According to TM, WMoO5 (Amm2) (at 2 GPa) has a N(E) within ~0.2 eV of E_F of 0.318 states/eV per atom.